crystal; symmetry; functional; remark; result
BiN2F3; P2_1/m, #11; r2SCAN+rVV10; -; stiffness coefficient c46 0.2 GPa
Bi2AsS2; C2/m, #12; r2SCAN+rVV10; -; "stiffness coefficient c11 75.3 GPa; stiffness coefficient c12 13.6 GPa; stiffness coefficient c13 16.5 GPa; stiffness coefficient c22 96.4 GPa; stiffness coefficient c23 35.3 GPa; stiffness coefficient c33 53.5 GPa"
tilasite (CaMgAsO4F); -; DFT-r2SCAN; elastically unstable; stiffness coefficient c46 31.7 GPa
FeSrF4; C2/c, #15; r2SCAN+U; -; "stiffness coefficient c44 32.8 GPa; stiffness coefficient c55 30.1 GPa; stiffness coefficient c66 30.5 GPa; stiffness coefficient c15 -2.4 GPa; stiffness coefficient c25 -0.2 GPa; stiffness coefficient c35 -6.8 GPa"
AlCaSiH; P3m1, #156; DFT-r2SCAN; -; "stiffness coefficient c11 158 GPa; stiffness coefficient c12 49.7 GPa; stiffness coefficient c13 23.5 GPa; stiffness coefficient c33 68.7 GPa; stiffness coefficient c44 38.9 GPa; stiffness coefficient c14 -13.0 GPa"
alpha-eucryptite (AlLiSiO4); -; DFT-r2SCAN; -; stiffness coefficient c15 1.3 GPa
HgAsP; P-1; r2SCAN+rVV10; -; "stiffness coefficient c44 7.3 GPa; stiffness coefficient c55 9.3 GPa; stiffness coefficient c66 44.9 GPa; stiffness coefficient c14 -1.5 GPa; stiffness coefficient c15 -0.4 GPa; stiffness coefficient c16 5.5 GPa"
AlGaMgSe4; I-4, #82; r2SCAN+rVV10; -; stiffness coefficient c16 1.6 GPa
SnCdO3; Pnma, #62; DFT-r2SCAN; -; "stiffness coefficient c11 314 GPa; stiffness coefficient c12 123 GPa; stiffness coefficient c13 145 GPa; stiffness coefficient c22 291 GPa; stiffness coefficient c23 119 GPa; stiffness coefficient c33 299 GPa"
Cs2CuCl7; I4/mmm; r2SCAN+rVV10; -; "stiffness coefficient c11 30.5 GPa; stiffness coefficient c12 22.3 GPa; stiffness coefficient c13 5.1 GPa; stiffness coefficient c33 41.5 GPa; stiffness coefficient c44 6.6 GPa; stiffness coefficient c66 16.4 GPa"
Sn2Ca5P6; Pbam, #55; DFT-r2SCAN; -; "stiffness coefficient c44 24.7 GPa; stiffness coefficient c55 28.2 GPa; stiffness coefficient c66 45.1 GPa"
IrSrBa2; Immm, #71; r2SCAN+rVV10; -; "stiffness coefficient c11 38.7 GPa; stiffness coefficient c12 8.9 GPa; stiffness coefficient c13 8.9 GPa; stiffness coefficient c22 52.6 GPa; stiffness coefficient c23 5.7 GPa; stiffness coefficient c33 16.0 GPa"
Fe6ZrYB4; Pmmm, #47; DFT-r2SCAN; -; "stiffness coefficient c11 239 GPa; stiffness coefficient c12 144 GPa; stiffness coefficient c13 135 GPa; stiffness coefficient c22 348 GPa; stiffness coefficient c23 116 GPa; stiffness coefficient c33 369 GPa"
Y2SnF8; C2/m; DFT-r2SCAN; elastically unstable; "stiffness coefficient c11 188 GPa; stiffness coefficient c12 53.9 GPa; stiffness coefficient c13 47.6 GPa; stiffness coefficient c22 181 GPa; stiffness coefficient c23 64.2 GPa; stiffness coefficient c33 147 GPa"
Zn8Pd4Ca; I4/mmm, #139; DFT-r2SCAN; -; "stiffness coefficient c11 187 GPa; stiffness coefficient c12 61.0 GPa; stiffness coefficient c13 72.3 GPa; stiffness coefficient c33 200 GPa; stiffness coefficient c44 32.5 GPa; stiffness coefficient c66 15.3 GPa"
Au4Ho; I4/m, #87; DFT-r2SCAN; -; stiffness coefficient c16 -6.6 GPa
Sn2Mg2BaO7; I4/mmm, #139; DFT-r2SCAN; -; "stiffness coefficient c11 296 GPa; stiffness coefficient c12 98.7 GPa; stiffness coefficient c13 89.4 GPa; stiffness coefficient c33 251 GPa; stiffness coefficient c44 95.8 GPa; stiffness coefficient c66 108 GPa"
Pt2Pd5Mn2; P-1, #2; DFT-r2SCAN; -; "stiffness coefficient c44 70.2 GPa; stiffness coefficient c55 68.9 GPa; stiffness coefficient c66 55.5 GPa; stiffness coefficient c14 -6.9 GPa; stiffness coefficient c15 9.9 GPa; stiffness coefficient c16 23.2 GPa"
ZnPt5Mg4; P4/mmm, #123; DFT-r2SCAN; -; "stiffness coefficient c11 258 GPa; stiffness coefficient c12 74.3 GPa; stiffness coefficient c13 121 GPa; stiffness coefficient c33 182 GPa; stiffness coefficient c44 87.9 GPa; stiffness coefficient c66 64.8 GPa"
Cu3PdCa2P4; P-4m2, #115; DFT-r2SCAN; -; "stiffness coefficient c11 143 GPa; stiffness coefficient c12 75.3 GPa; stiffness coefficient c13 87.2 GPa; stiffness coefficient c33 160 GPa; stiffness coefficient c44 51.2 GPa; stiffness coefficient c66 30.3 GPa"
MnAgAu4; P4/mmm; DFT-r2SCAN; elastically unstable; "stiffness coefficient c11 124 GPa; stiffness coefficient c12 129 GPa; stiffness coefficient c13 125 GPa; stiffness coefficient c33 172 GPa; stiffness coefficient c44 48.3 GPa; stiffness coefficient c66 71.2 GPa"
MgSrBaTe3; Pnma, #62; r2SCAN+rVV10; -; "stiffness coefficient c11 39.5 GPa; stiffness coefficient c12 25.5 GPa; stiffness coefficient c13 25.5 GPa; stiffness coefficient c22 62.8 GPa; stiffness coefficient c23 22.7 GPa; stiffness coefficient c33 55.0 GPa"
SrFeP2O8; P-1, #2; r2SCAN+U; -; "stiffness coefficient c24 -16.3 GPa; stiffness coefficient c25 12.0 GPa; stiffness coefficient c26 0.9 GPa; stiffness coefficient c34 -5.4 GPa; stiffness coefficient c35 7.3 GPa; stiffness coefficient c36 -0.7 GPa"
VAgAu4; Pmmm; DFT-r2SCAN; -; "stiffness coefficient c44 63.5 GPa; stiffness coefficient c55 42.8 GPa; stiffness coefficient c66 76.3 GPa"
Pd5Hf; Cmmm, #65; DFT-r2SCAN; -; "stiffness coefficient c11 251 GPa; stiffness coefficient c12 156 GPa; stiffness coefficient c13 146 GPa; stiffness coefficient c22 249 GPa; stiffness coefficient c23 152 GPa; stiffness coefficient c33 254 GPa"
NiMg3O4; Cmmm, #65; r2SCAN+U; -; "stiffness coefficient c11 354 GPa; stiffness coefficient c12 100 GPa; stiffness coefficient c13 75.8 GPa; stiffness coefficient c22 332 GPa; stiffness coefficient c23 101 GPa; stiffness coefficient c33 358 GPa"
YBi3S6; P21/m; r2SCAN+rVV10; -; stiffness coefficient c46 4.7 GPa
In7Se10; R32, #155; r2SCAN+rVV10; -; "stiffness coefficient c11 35.0 GPa; stiffness coefficient c12 11.4 GPa; stiffness coefficient c13 13.6 GPa; stiffness coefficient c33 53.8 GPa; stiffness coefficient c44 14.0 GPa; stiffness coefficient c14 -1.7 GPa"
C14H11ClN2OS; P-1, #2; r2SCAN+rVV10; -; "stiffness coefficient c44 7.9 GPa; stiffness coefficient c55 6.6 GPa; stiffness coefficient c66 5.3 GPa; stiffness coefficient c14 0.6 GPa; stiffness coefficient c15 0.1 GPa; stiffness coefficient c16 0.0 GPa"
CsTi(C2O4)2·5H2O; P2_1/m, #11; r2SCAN+U+rVV10; -; stiffness coefficient c46 -7.1 GPa
AlMnB; C2/m, #12; DFT-r2SCAN; -; "stiffness coefficient c44 142 GPa; stiffness coefficient c55 171 GPa; stiffness coefficient c66 132 GPa; stiffness coefficient c15 -9.8 GPa; stiffness coefficient c25 0.3 GPa; stiffness coefficient c35 -18.0 GPa"
Ga5Pd2Ca; Immm, #71; DFT-r2SCAN; -; "stiffness coefficient c11 119 GPa; stiffness coefficient c12 64.5 GPa; stiffness coefficient c13 46.0 GPa; stiffness coefficient c22 130 GPa; stiffness coefficient c23 83.3 GPa; stiffness coefficient c33 153 GPa"